r2SCAN+rVV10 gives C11H9F2N3O2 (space group P21) an average Bader charge of C of 0.40 e, an average Bader charge of H of 0.10 e, an average Bader charge of O of -1.19 e, an average Bader charge of N of -0.52 e and an average Bader charge of F of -0.69 e.
r2SCAN gives monoclinic AgIr4S8 (space group #12) an average Bader charge of Ag of 0.44 e, an average Bader charge of Ir of 0.60 e and an average Bader charge of S of -0.35 e.
r2SCAN+rVV10 predicts that monoclinic MnAuTe4 (space group #10) has an average Bader charge of Mn of 0.92 e, an average Bader charge of Au of -0.28 e and an average Bader charge of Te of -0.16 e.
r2SCAN predicts that tetragonal Zr2Ru5InB2 (space group #127) has an average Bader charge of Zr of 1.71 e, an average Bader charge of Ru of -0.62 e, an average Bader charge of In of 0.32 e and an average Bader charge of B of -0.32 e.
r2SCAN predicts that monoclinic Rb2K6Hg3O (space group #12) has an average Bader charge of Rb of 0.50 e, an average Bader charge of K of 0.61 e, an average Bader charge of Hg of -1.04 e and an average Bader charge of O of -1.53 e.
r2SCAN gives FeCoAl2 (space group P4/mmm) an average Bader charge of Fe of -1.86 e, an average Bader charge of Co of -1.86 e and an average Bader charge of Al of 1.86 e.
r2SCAN predicts that Fe5ZnAl2 (space group I4/mmm) has an average Bader charge of Fe of -0.50 e, an average Bader charge of Zn of -0.09 e and an average Bader charge of Al of 1.30 e.
r2SCAN gives tetragonal Pd4AgAu4 (space group #139) an average Bader charge of Pd of 0.03 e, an average Bader charge of Ag of 0.28 e and an average Bader charge of Au of -0.10 e.
r2SCAN+rVV10 gives Rb3Sc2CrTe6 (space group C2/m) an average Bader charge of Rb of 0.76 e, an average Bader charge of Sc of 1.72 e, an average Bader charge of Cr of 1.09 e and an average Bader charge of Te of -1.13 e.
r2SCAN+U predicts that monoclinic Na2Ca2NpO6 (space group #12) has an average Bader charge of Na of 0.88 e, an average Bader charge of Ca of 1.56 e, an average Bader charge of Np of 2.73 e and an average Bader charge of O of -1.27 e.
r2SCAN gives tetragonal ScPt9Sb2 (space group #123) an average Bader charge of Sc of 1.74 e, an average Bader charge of Pt of -0.42 e and an average Bader charge of Sb of 1.04 e.
r2SCAN gives rhombohedral KLu(SO4)2 (space group #148) an average Bader charge of K of 0.91 e, an average Bader charge of Lu of 2.35 e, an average Bader charge of S of 4.10 e and an average Bader charge of O of -1.43 e.
r2SCAN+U predicts that Tl2Nb6VCl18 (space group R-3) has an average Bader charge of Tl of 0.81 e, an average Bader charge of Nb of 1.39 e, an average Bader charge of V of 1.48 e and an average Bader charge of Cl of -0.64 e.
r2SCAN predicts that tetragonal Hf2ZrAl2 (space group #127) has an average Bader charge of Hf of 0.76 e, an average Bader charge of Zr of 0.83 e and an average Bader charge of Al of -1.18 e.
r2SCAN predicts that BaSnO3 (space group R-3) has an average Bader charge of Ba of 1.59 e, an average Bader charge of Sn of 2.50 e and an average Bader charge of O of -1.36 e.
r2SCAN+U predicts that In2CrF5 (space group P-1) has an average Bader charge of In of 0.90 e, an average Bader charge of Cr of 2.06 e and an average Bader charge of F of -0.77 e.
r2SCAN gives hexagonal Y3IrPd2Sn3 (space group #189) an average Bader charge of Y of 1.70 e, an average Bader charge of Ir of -1.61 e, an average Bader charge of Pd of -1.49 e and an average Bader charge of Sn of -0.17 e.
r2SCAN predicts that tetragonal Li2SrGeSe4 (space group #121) has an average Bader charge of Li of 0.89 e, an average Bader charge of Sr of 1.56 e, an average Bader charge of Ge of 1.07 e and an average Bader charge of Se of -1.10 e.
r2SCAN gives rhombohedral RhPt2Au (space group #166) an average Bader charge of Rh of 0.23 e, an average Bader charge of Pt of -0.12 e and an average Bader charge of Au of 0.01 e.
r2SCAN+rVV10 predicts that BaAg5S4 (space group P-1) has an average Bader charge of Ag of 0.37 e, an average Bader charge of Ba of 1.49 e and an average Bader charge of S of -0.83 e.
r2SCAN gives monoclinic AgRhS2 (space group #11) an average Bader charge of Ag of 0.31 e, an average Bader charge of Rh of 0.64 e and an average Bader charge of S of -0.48 e.
r2SCAN+rVV10 gives monoclinic silicon arsenide (space group #12) an average Bader charge of Si of 0.83 e and an average Bader charge of As of -0.83 e.
r2SCAN gives monoclinic Mg4PdGa (space group #15) an average Bader charge of Mg of 1.40 e, an average Bader charge of Pd of -2.77 e and an average Bader charge of Ga of -2.82 e.
r2SCAN+U predicts that rhombohedral ZnCoTi(PO4)3 (space group #161) has an average Bader charge of Zn of 1.48 e, an average Bader charge of Co of 1.89 e, an average Bader charge of Ti of 2.49 e, an average Bader charge of P of 3.90 e and an average Bader charge of O of -1.46 e.